## NaCrSi2O6 (C2/c)
r2SCAN+U results
formation energy relative to the convex hull: 0.0 meV atom⁻¹
density: 3.59 g/cm^3
experiment: density = 3.59 g/cm³ (ureyite, 298 K)

## Mg3Ta6O11 (P-3m1)
r2SCAN results
formation energy relative to the convex hull: 6 meV atom⁻¹
cohesive energy: 6.89 eV/atom
density: 9.38 g/cm^3
ΔHf (incl. SOC): -2.675 eV/atom

## C12H20N2O5 (P-1)
r2SCAN+rVV10 results
formation energy relative to the convex hull: 154 meV atom⁻¹
cohesive energy: 4.55 eV/atom
density: 1.49 g/cm^3

## Li3TlCl6 (R3)
r2SCAN results
formation energy relative to the convex hull: 11 meV atom⁻¹
cohesive energy: 3.04 eV/atom
density: 3.42 g/cm^3
ΔHf (incl. SOC): -1.573 eV/atom

## CsReO2Cl4 (P21/c)
r2SCAN results
formation energy relative to the convex hull: 0.0 meV atom⁻¹
cohesive energy: 3.85 eV/atom
density: 3.87 g/cm^3
ΔHf (incl. SOC): -1.452 eV/atom

## RhAsO4 (I41md)
r2SCAN results
formation energy relative to the convex hull: 0.0 meV atom⁻¹
cohesive energy: 4.39 eV/atom
density: 6.70 g/cm^3

## La6OsO12 (R-3)
r2SCAN results
formation energy relative to the convex hull: 3 meV atom⁻¹
cohesive energy: 6.67 eV/atom
density: 6.63 g/cm^3
ΔHf (incl. SOC): -3.210 eV/atom

## Ba3Sr6Ir (Cmcm)
r2SCAN results
formation energy relative to the convex hull: 31 meV atom⁻¹
cohesive energy: 2.49 eV/atom
density: 3.52 g/cm^3
ΔHf (incl. SOC): -0.077 eV/atom

## C38H22Br2N2O6Zn (P-1)
r2SCAN+rVV10 results
formation energy relative to the convex hull: 263 meV atom⁻¹
cohesive energy: 5.42 eV/atom
density: 1.85 g/cm^3

## Rb3La2CeS6 (C2/m)
r2SCAN+rVV10 results
formation energy relative to the convex hull: 0.0 meV atom⁻¹
cohesive energy: 4.98 eV/atom
density: 3.98 g/cm^3

## Ca2AgBiSe4 (P2/m)
r2SCAN+rVV10 results
formation energy relative to the convex hull: 81 meV atom⁻¹
cohesive energy: 3.87 eV/atom
density: 5.83 g/cm^3
ΔHf (incl. SOC): -1.212 eV/atom

## K2MgCr2O8·2H2O (P-1)
r2SCAN results
formation energy relative to the convex hull: 0.0 meV atom⁻¹
cohesive energy: 4.40 eV/atom
density: 2.65 g/cm^3
experiment: density = 2.59 g/cm³ (triclinic)

## Cs2MoI4Cl2 (P-1)
r2SCAN+U+rVV10 results
formation energy relative to the convex hull: 92 meV atom⁻¹
density: 4.59 g/cm^3
ΔHf (incl. SOC): -1.214 eV/atom

## Ba2ThMg2Bi4 (C2/m)
r2SCAN+rVV10 results
formation energy relative to the convex hull: 13 meV atom⁻¹
cohesive energy: 3.63 eV/atom
density: 7.33 g/cm^3
ΔHf (incl. SOC): -0.877 eV/atom

## Sr4GeTe5 (I4)
r2SCAN+rVV10 results
formation energy relative to the convex hull: 57 meV atom⁻¹
cohesive energy: 4.02 eV/atom
density: 4.96 g/cm^3
ΔHf (incl. SOC): -1.581 eV/atom

## KLuP2S6 (P-1)
r2SCAN results
formation energy relative to the convex hull: 0.0 meV atom⁻¹
cohesive energy: 4.06 eV/atom
density: 3.26 g/cm^3